First-principles data

Q: What does PBEsol give for VNbZrN3 in P-3m1?
A: The unit cell volume is 122.0 Å³ and the number of formula units Z is 2.

Q: What does PET-OMAD-S (machine-learned potential) give for Sn3STe2 in P-3m1?
A: The unit-cell volume is 169.8 Å³ and the number of formula units Z is 1.

Task: estimate the r2SCAN result for Al6P2AsSb3 in P3m1.
Answer: volume of the conventional unit cell (Z = 1) 302.3 Å³

Task: estimate the r2SCAN+D3(BJ) result for HgF in I4/mmm.
Answer: unit cell volume (8 atoms) 144.2 Å³ and volume per atom 18.03 Å³

Q: What does r2SCAN give for InNa3Cl4 in R3m?
A: The volume of the conventional unit cell (hexagonal axes) is 609.8 Å³ and the number of formula units Z is 3.

Q: What does r2SCAN0 give for α-V2Zn3O8?
A: The unit cell volume (Z = 4) is 567.3 Å³ and the volume per atom is 10.91 Å³.

Task: estimate the r2SCAN+rVV10 result for Fe3VZr2 in R-3m (remark: doubtful).
Answer: unit cell volume (hexagonal axes) 273.3 Å³ and number of formula units Z 3

Q: What does rVV10 give for V4O7 in P-1?
A: The unit cell volume (22 atoms) is 227.0 Å³.

Q: What does PBE give for Al4Y3LaO12 in Im-3m?
A: The cell volume is 419.4 Å³ and the number of formula units Z is 2.

Q: What does LDA give for SiFe2Al in Fm-3m?
A: The unit cell volume (Z = 4) is 167.6 Å³.

Q: What does r2SCAN give for SnNiAc in Pnma?
A: The unit cell volume is 291.7 Å³ and the number of formula units Z is 4.

Task: estimate the PET-MAD-S 1.6+D3(BJ) (machine-learned potential) result for Sc2O3 in Pbcn.
Answer: unit cell volume (20 atoms) 223.4 Å³

Q: What does r2SCAN give for ZnIr3 in P63/mmc?
A: The cell volume is 112.7 Å³ and the number of formula units Z is 2.

Q: What does r2SCAN give for Ti4In in Immm?
A: The unit-cell volume (Z = 2) is 180.7 Å³.

Q: What does r2SCAN+rVV10 give for C5H12Se4 in I-4?
A: The conventional cell volume is 521.7 Å³ and the number of atoms in the cell is 42.

Q: What does r2SCAN give for cubic ZnS?
A: The volume of the conventional unit cell (8 atoms) is 156.6 Å³.

Task: estimate the PET-OMat-S (machine-learned potential) result for NaAsTe2 in P4/mbm.
Answer: unit-cell volume (Z = 2) 232.3 Å³ and volume per atom 29.04 Å³

Q: What does HSE06 give for Ga5IrHf in P4/mmm?
A: The cell volume V (7 atoms) is 118.9 Å³ and the volume per atom is 16.99 Å³.

Task: estimate the r2SCAN+rVV10 result for TlInO4H2 in Pm.
Answer: volume of the conventional unit cell 84.16 Å³, number of formula units Z 1 and volume per atom 10.52 Å³

Task: estimate the PBEsol result for B2 RuNb.
Answer: unit cell volume (2 atoms) 30.91 Å³

Task: estimate the PBEsol result for HfAl2SrO6 in R32.
Answer: unit cell volume (hexagonal axes) 304.0 Å³ and number of formula units Z 3

Task: estimate the PET-OMat-S (machine-learned potential) result for CoPdHf in I4mm.
Answer: cell volume 94.38 Å³ and number of formula units Z 2

Q: What does PBEsol give for AlMoTiC in P-3m1?
A: The unit cell volume is 106.3 Å³, the number of atoms in the cell is 8 and the volume per atom is 13.28 Å³.

Task: estimate the PET-OMat-S (machine-learned potential) result for GaCo2Hf in Pm-3m.
Answer: unit cell volume (Z = 4) 222.2 Å³

Q: What does r2SCAN+rVV10 give for InNi2Co2U in C2221?
A: The unit cell volume (24 atoms) is 326.8 Å³.

Q: What does r2SCAN+rVV10 give for KSnBr3 in R3c?
A: The cell volume (hexagonal axes, Z = 6) is 1088 Å³.

Task: estimate the HSE06 result for CuKC2 in P42/mmc.
Answer: volume of the unit cell 189.4 Å³ and number of atoms in the cell 8

Task: estimate the PBEsol result for Zn6CoMn in Fm-3m.
Answer: cell volume (Z = 4) 406.4 Å³

Q: What does PBE give for Ti2CO2 in I-4m2?
A: The unit cell volume (10 atoms) is 136.3 Å³.

Task: estimate the r2SCAN+rVV10 result for ZrMgS3 in R-3.
Answer: conventional cell volume (hexagonal axes) 626.4 Å³, number of formula units Z 6 and volume per atom 20.88 Å³

Q: What does PBEsol give for ilmenite-type SnMgO3?
A: The cell volume (hexagonal axes, Z = 6) is 340.4 Å³ and the volume per atom is 11.35 Å³.

Task: estimate the SCAN result for cubic TiPbO3 in Pm-3m.
Answer: cell volume V (5 atoms) 60.88 Å³